Computed values

HfO2 (space group P42/nmc, tetragonal), iron atom occupying a hafnium lattice site, 6.25% Fe substitution
functional: Hartree-Fock
net spin moment of the cell: 4 μB
largest spin moment on one atom: 4.243 μB

Mg3WO6 (space group P21/c, monoclinic), vanadium atom occupying a tungsten lattice site, substituted fraction x = 1/4
functional: PBEsol
net spin moment of the cell: 0.908 μB
largest spin moment on one atom: 0.170 μB

Cs2LiTlCl6 (space group Fm-3m, cubic), neutral cesium vacancy defect, calculated in a cell of 30 atoms
functional: LDA
remark: doubtful
net spin moment of the cell: 0.320 μB
largest spin moment on one atom: 0.054 μB

BeHgGeSe4 (space group I-4, tetragonal), antimony atom occupying a germanium lattice site, substituted fraction x = 1/5
functional: PBEsol
remark: doubtful
net spin moment of the cell: 0.333 μB
largest spin moment on one atom: 0.037 μB

α-PbO2, gadolinium atom occupying a lead lattice site, substituted fraction x = 1/8
functional: PBEsol
net spin moment of the cell: 6 μB
largest spin moment on one atom: 6.757 μB

Ga3P2As (space group P63mc, hexagonal), cadmium atom occupying a gallium lattice site (next to 1 As and 3 P), substituted fraction x = 1/24
functional: PBEsol+D3
remark: doubtful: the moment doesn't fit the electron count, so bands are partly filled on this k-mesh
net spin moment of the cell: 0.538 μB
largest spin moment on one atom: 0.072 μB

Fr2AgAuCl6 (space group I4/mmm, tetragonal), neutral chlorine vacancy defect (next to 1 Ag), calculated in a cell of 30 atoms
functional: DD-RSH-CAM
remark: doubtful
net spin moment of the cell: 0.500 μB
largest spin moment on one atom: 0.271 μB

Ac2CoSnO6 (space group C2/m), Al substituting for Co, 1 in 4
functional: LDA+U
remark: not the ground state
net spin moment of the cell: 8.001 μB
largest spin moment on one atom: 2.716 μB

TiTa3RuCo7 (space group R3m, rhombohedral), palladium atom occupying a ruthenium lattice site, substituted fraction x = 1/4
functional: PBEsol
remark: doubtful
net spin moment of the cell: 8.073 μB

Ba2LaNbO6 (space group C2/m, monoclinic), scandium atom occupying a barium lattice site, substituted fraction x = 1/6
functional: PBEsol
remark: doubtful
net spin moment of the cell: 0.389 μB
largest spin moment on one atom: 0.065 μB

GaBAs2 (space group P3m1, trigonal), neutral arsenic vacancy defect (next to 1 B and 3 Ga), calculated in a cell of 36 atoms
functional: BLYP
remark: doubtful
net spin moment of the cell: 0.247 μB
largest spin moment on one atom: 0.112 μB

gray Se, molybdenum substitutional, 1.85% Mo substitution
functional: rVV10
net spin moment of the cell: 2 μB
largest spin moment on one atom: 1.149 μB

Cs2PdS2 (space group Immm), P substituting for S, 1 in 14
functional: r²SCAN
net spin moment of the cell: 1 μB
largest spin moment on one atom: 0.328 μB

layered LiNbO2, manganese atom occupying a lithium lattice site, substituted fraction x = 1/8
functional: r²SCAN
net spin moment of the cell: 4.002 μB
largest spin moment on one atom: 4.224 μB

SrSnO3 (space group Imma, orthorhombic), phosphorus atom occupying an oxygen lattice site (4-fold site), 16.7% P substitution
functional: mBEEF
net spin moment of the cell: 1 μB
largest spin moment on one atom: 0.368 μB

Ba3SiO5 (space group I4/mcm, tetragonal), silver atom occupying a silicon lattice site, substituted fraction x = 1/4
functional: mBEEF
net spin moment of the cell: 1 μB
largest spin moment on one atom: 0.211 μB